Simulation summary

Crystal, Symmetry, System, Method, ΔH_f [eV per atom]
HfNiGa, P-62c, -, r²SCAN, -0.67
Sc3Cu5, "P21, monoclinic", NM calculation, r²SCAN, -0.21
SiB2O5, "Pbam, orthorhombic", -, r²SCAN, -2.58
Sc6N3S2O, "C2/m, monoclinic", -, r²SCAN, -2.28
Hf3Ir, "I-42m, tetragonal", NM calculation, r2SCAN+rVV10, -0.57
LaPd2Ga3, P6/mmm, -, r²SCAN, -0.80
Y3CuZrS7, "P63mc, hexagonal", -, r²SCAN, -1.97
Ba3MoO6, "P21/c, monoclinic", -, r²SCAN, -2.79
HfIr2Al3, Pmc21, -, r²SCAN, -0.87
KAlS4, "P-1, triclinic", -, r2SCAN+rVV10, -0.94
Cd3MgS3Te, R3m, -, HSE, -0.88
Zr3Pt2, P-3m1, -, rSCAN, -0.77